DFT results

We ran DFT-r2SCAN on TiTaNi6 (P-6m2) and found that its ε2 at 3 eV excluding the intraband (Drude) term is 24 and its ε2 at 5 eV excluding the intraband (Drude) term is 9.5. We ran DFT-r2SCAN on PtZnIn (F-43m) and found that its ε2 at 3 eV excluding the intraband (Drude) term is 5.5 and its ε2 at 5 eV excluding the intraband (Drude) term is 4.1. We ran DFT-r2SCAN on tetragonal SnNi6Hf (P4/mmm, no. 123) and found that its ε2 at 0.5 eV excluding the intraband (Drude) term is 13, its ε2 at 0.75 eV excluding the intraband (Drude) term is 34, its ε2 at 1 eV excluding the intraband (Drude) term is 74, its ε2 at 1.25 eV excluding the intraband (Drude) term is 56, its ε2 at 1.5 eV excluding the intraband (Drude) term is 42 and its ε2 at 2 eV excluding the intraband (Drude) term is 25. We ran DFT-r2SCAN on tetragonal Ga4PdNi3La2 (P-4m2, no. 115) and found that its ε2 at 3 eV excluding the intraband (Drude) term is 11 and its ε2 at 5 eV excluding the intraband (Drude) term is 6.8. When cubic Ga4Ni8Sc3 (Fm-3m, no. 225) is calculated with DFT-r2SCAN, the ε2 at 3 eV excluding the intraband (Drude) term is 12 and the ε2 at 5 eV excluding the intraband (Drude) term is 7.0. We ran DFT-r2SCAN on tetragonal BiPd12Mg3 (P4/mmm, no. 123) and found that its ε2 at 3 eV excluding the intraband (Drude) term is 11 and its ε2 at 5 eV excluding the intraband (Drude) term is 5.1. When monoclinic Y6BTe5 (C2/m, no. 12) is calculated with r2SCAN+rVV10, the ε2 at 0.5 eV excluding the intraband (Drude) term is 10, the ε2 at 0.75 eV excluding the intraband (Drude) term is 3.5, the ε2 at 1 eV excluding the intraband (Drude) term is 4.1, the ε2 at 1.25 eV excluding the intraband (Drude) term is 4.9, the ε2 at 1.5 eV excluding the intraband (Drude) term is 4.0 and the ε2 at 2 eV excluding the intraband (Drude) term is 6.2. We ran DFT-r2SCAN on Pd3Al7 (Im-3m) and found that its ε2 at 0.5 eV excluding the intraband (Drude) term is 87, its ε2 at 0.75 eV excluding the intraband (Drude) term is 44, its ε2 at 1 eV excluding the intraband (Drude) term is 32, its ε2 at 1.25 eV excluding the intraband (Drude) term is 20, its ε2 at 1.5 eV excluding the intraband (Drude) term is 24 and its ε2 at 2 eV excluding the intraband (Drude) term is 26. We ran DFT-r2SCAN on cubic AlVTi2 (Fm-3m, no. 225) and found that its ε2 at 0.5 eV excluding the intraband (Drude) term is 41, its ε2 at 0.75 eV excluding the intraband (Drude) term is 30, its ε2 at 1 eV excluding the intraband (Drude) term is 29, its ε2 at 1.25 eV excluding the intraband (Drude) term is 19, its ε2 at 1.5 eV excluding the intraband (Drude) term is 21 and its ε2 at 2 eV excluding the intraband (Drude) term is 19. We ran DFT-r2SCAN on GaHfSe (P4/nmm) and found that its ε2 at 3 eV excluding the intraband (Drude) term is 9.5 and its ε2 at 5 eV excluding the intraband (Drude) term is 12. When hexagonal PtLa2Te (P6_3/mmc, no. 194) is calculated with r2SCAN+rVV10, the ε2 at 3 eV excluding the intraband (Drude) term is 9.1 and the ε2 at 5 eV excluding the intraband (Drude) term is 7.2. We ran DFT-r2SCAN on Pd3Sb2S2 (I213) and found that its ε2 at 3 eV excluding the intraband (Drude) term is 13 and its ε2 at 5 eV excluding the intraband (Drude) term is 5.4. When hexagonal In6Ag4Sr (P-6m2, no. 187) is calculated with DFT-r2SCAN, the ε2 at 0.5 eV excluding the intraband (Drude) term is 158, the ε2 at 0.75 eV excluding the intraband (Drude) term is 100, the ε2 at 1 eV excluding the intraband (Drude) term is 64, the ε2 at 1.25 eV excluding the intraband (Drude) term is 42, the ε2 at 1.5 eV excluding the intraband (Drude) term is 30 and the ε2 at 2 eV excluding the intraband (Drude) term is 20. When cubic AlPd6Y12 (Im-3, no. 204) is calculated with DFT-r2SCAN, the ε2 at 3 eV excluding the intraband (Drude) term is 8.3 and the ε2 at 5 eV excluding the intraband (Drude) term is 6.8. We ran DFT-r2SCAN on orthorhombic Sc2SiS (Cmcm, no. 63) and found that its ε2 at 3 eV excluding the intraband (Drude) term is 9.4 and its ε2 at 5 eV excluding the intraband (Drude) term is 8.0. We ran DFT-r2SCAN on cubic SnIrRhZr (F-43m, no. 216) and found that its ε2 at 0.5 eV excluding the intraband (Drude) term is 137, its ε2 at 0.75 eV excluding the intraband (Drude) term is 52, its ε2 at 1 eV excluding the intraband (Drude) term is 25, its ε2 at 1.25 eV excluding the intraband (Drude) term is 11, its ε2 at 1.5 eV excluding the intraband (Drude) term is 9.9 and its ε2 at 2 eV excluding the intraband (Drude) term is 14. We ran DFT-r2SCAN on cubic SrNaB12 (Fm-3m, no. 225) and found that its ε2 at 0.5 eV excluding the intraband (Drude) term is 17, its ε2 at 0.75 eV excluding the intraband (Drude) term is 7.6, its ε2 at 1 eV excluding the intraband (Drude) term is 2.7, its ε2 at 1.25 eV excluding the intraband (Drude) term is 1.4, its ε2 at 1.5 eV excluding the intraband (Drude) term is 0.72 and its ε2 at 2 eV excluding the intraband (Drude) term is 0.23. When tetragonal GaCo2Ge (P4/mmm, no. 123) is calculated with DFT-r2SCAN, the ε2 at 3 eV excluding the intraband (Drude) term is 8.7 and the ε2 at 5 eV excluding the intraband (Drude) term is 13. When ZrAl2Si (Cmcm) is calculated with DFT-r2SCAN, the ε2 at 3 eV excluding the intraband (Drude) term is 22 and the ε2 at 5 eV excluding the intraband (Drude) term is 12. When tetragonal Cu2Y3 (P4/mbm, no. 127) is calculated with DFT-r2SCAN, the ε2 at 3 eV excluding the intraband (Drude) term is 9.3 and the ε2 at 5 eV excluding the intraband (Drude) term is 5.3. When rhombohedral Ir9Y2La (R-3m, no. 166) is calculated with DFT-r2SCAN, the ε2 at 0.5 eV excluding the intraband (Drude) term is 115, the ε2 at 0.75 eV excluding the intraband (Drude) term is 62, the ε2 at 1 eV excluding the intraband (Drude) term is 54, the ε2 at 1.25 eV excluding the intraband (Drude) term is 50, the ε2 at 1.5 eV excluding the intraband (Drude) term is 47 and the ε2 at 2 eV excluding the intraband (Drude) term is 31. When trigonal Pb2Ag5O6 (P-31m, no. 162) is calculated with DFT-r2SCAN, the ε2 at 0.5 eV excluding the intraband (Drude) term is 0.00, the ε2 at 0.75 eV excluding the intraband (Drude) term is 0.01, the ε2 at 1 eV excluding the intraband (Drude) term is 0.12, the ε2 at 1.25 eV excluding the intraband (Drude) term is 1.3, the ε2 at 1.5 eV excluding the intraband (Drude) term is 1.6 and the ε2 at 2 eV excluding the intraband (Drude) term is 3.0. We ran DFT-r2SCAN on tetragonal Al2Cu3PdHf2 (P-4m2, no. 115) and found that its ε2 at 3 eV excluding the intraband (Drude) term is 9.8 and its ε2 at 5 eV excluding the intraband (Drude) term is 11. When tetragonal Au5Ca4Ba (P4/mmm, no. 123) is calculated with DFT-r2SCAN, the ε2 at 3 eV excluding the intraband (Drude) term is 6.7 and the ε2 at 5 eV excluding the intraband (Drude) term is 5.7.